Computed values

Task: estimate the r2SCAN+rVV10 result for hexagonal cesium copper trichloride [P6_122].
Answer: unit-cell volume (30 atoms) 794.4 Å³

Q: What does DFT (r2SCAN) give for calcium cadmium selenide (CaCdSe2) [P3m1]?
A: The unit-cell volume is 112.1 Å³ and the number of atoms in the cell is 4.

Q: What does DFT (r2SCAN) give for intermetallic PtSn4 [Ccce]?
A: The unit-cell volume (20 atoms) is 479.8 Å³.

Task: estimate the optPBE-vdW result for Ga3AlAs2Sb2 [P3m1].
Answer: unit-cell volume 216.6 Å³ and number of formula units Z 1

Q: What does DFT (r2SCAN) give for Na2MgSiO4 [Pc]?
A: The unit-cell volume is 200.5 Å³ and the number of formula units Z is 2.

Task: estimate the DFT (PBEsol) result for SrTlClBr2 [P2_1/m].
Answer: unit-cell volume 335.6 Å³ and number of formula units Z 2

Task: estimate the DFT (r2SCAN) result for barium tungsten oxide (Ba3W2O9) [R-3c].
Answer: unit-cell volume (hexagonal axes) 1251 Å³ and number of atoms in the cell 84

Task: estimate the MACE-MPA-0 (machine-learned potential) result for Ti4C3N [Pm-3m].
Answer: unit-cell volume (8 atoms) 80.14 Å³

Q: What does SG4 give for delafossite CuCoO2?
A: The unit-cell volume (hexagonal axes) is 115.9 Å³ and the number of atoms in the cell is 12.

Task: estimate the DFT (PBEsol) result for potassium silver gold arsenide (K3Ag2AuAs2) [C2/m].
Answer: unit-cell volume 428.1 Å³, number of atoms in the cell 16 and volume per atom 26.76 Å³

Q: What does GFN1-xTB (tight binding) give for In3Ga3P4As2 [Cm]?
A: The unit-cell volume is 582.1 Å³ and the number of formula units Z is 2.

Task: estimate the r2SCAN+D3(BJ) result for Hf2ReS3Se3 [Cm].
Answer: unit-cell volume (18 atoms) 391.4 Å³

Task: estimate the DFT (PBEsol) result for intermetallic YCu4 [I4/mmm].
Answer: unit-cell volume (Z = 2) 148.9 Å³

Task: estimate the PET-OMat-S (machine-learned potential) result for barium copper silicide (BaCu2Si) [Pmmn].
Answer: unit-cell volume (Z = 2) 171.7 Å³

Task: estimate the PET-OMat-S (machine-learned potential) result for niobium iridium germanide (NbIrGe) [Pnma].
Answer: unit-cell volume 191.0 Å³ and number of atoms in the cell 12

Task: estimate the PET-OMat-S (machine-learned potential) result for titanium carbide [Cmmm].
Answer: unit-cell volume 42.55 Å³ and number of atoms in the cell 4